DFT results

C7H6N2S3 (space group P21/c, no. 14) by r²SCAN+rVV10 -> energy above hull 179 meV/atom, cohesive energy 4.83 eV/atom, density 1.71 g/cm³
GdDyCCl2 (space group P3m1, no. 156) by r²SCAN+rVV10 (remark: 4f levels left out) -> energy above hull 9 meV/atom, density 6.08 g/cm³, net moment without the 4f moments of Dy 7 μB per formula unit
YFe3(BO3)4 (space group P3121, no. 152) by r²SCAN+U -> energy above hull 15 meV/atom, density 4.11 g/cm³
SrNiN3 (space group C2/m) by r2SCAN -> energy above hull 58 meV/atom, cohesive energy 4.50 eV/atom, density 3.69 g/cm³
Ca2Ta2O7 (space group C2/m, no. 12) by r2SCAN -> energy above hull 58 meV/atom, cohesive energy 6.90 eV/atom, density 5.22 g/cm³, formation energy with spin-orbit coupling -3.268 eV/atom
Cs2Sn3Sb2S10 (space group P21/c) by r²SCAN+rVV10 -> energy above hull 0.0 meV/atom, cohesive energy 3.55 eV/atom, density 4.01 g/cm³, formation energy with spin-orbit coupling -0.704 eV/atom; vs measured: Cs2Sn3Sb2S10 (monoclinic): density 4.03 g/cm³ (X-ray)
Hg3In4I4 (space group P-1) by r²SCAN+rVV10 -> energy above hull 45 meV/atom, cohesive energy 2.03 eV/atom, density 6.96 g/cm³, formation energy with spin-orbit coupling -0.310 eV/atom
NaBrF2 (space group P63/mmc, no. 194) by r2SCAN -> energy above hull 39 meV/atom, cohesive energy 2.82 eV/atom, density 3.23 g/cm³
Na3Ac2PuSe6 (space group C2/m) by r²SCAN+rVV10 -> energy above hull 7 meV/atom, cohesive energy 4.50 eV/atom, density 5.96 g/cm³, formation energy with spin-orbit coupling -1.905 eV/atom
KSb(CO3)2 (space group C2/c) by r2SCAN -> energy above hull 28 meV/atom, cohesive energy 5.10 eV/atom, density 3.09 g/cm³, formation energy with spin-orbit coupling -1.524 eV/atom
YbBi2O4I (space group P4/mmm) by r2SCAN -> energy above hull 0.0 meV/atom, cohesive energy 4.35 eV/atom, density 8.90 g/cm³, formation energy with spin-orbit coupling -1.855 eV/atom
Ba3Hf2VO9 (space group C2/m, no. 12) by r²SCAN+U -> energy above hull 33 meV/atom, density 7.74 g/cm³, formation energy with spin-orbit coupling -3.446 eV/atom
Tl2OsBr4F2 (space group C2/m) by r²SCAN+rVV10 -> energy above hull 23 meV/atom, cohesive energy 3.39 eV/atom, density 6.98 g/cm³, formation energy with spin-orbit coupling -1.020 eV/atom
MgFe2(PO4)2 (space group C2/c) by r²SCAN+U -> energy above hull 42 meV/atom, density 3.62 g/cm³
C12H17N3O7 (space group P-1) by r²SCAN+rVV10 -> energy above hull 173 meV/atom, cohesive energy 4.74 eV/atom, density 1.55 g/cm³
Rb2NaIrBr6 (space group P-3m1, no. 164) by r²SCAN+rVV10 -> energy above hull 7 meV/atom, cohesive energy 3.24 eV/atom, density 4.57 g/cm³, formation energy with spin-orbit coupling -1.313 eV/atom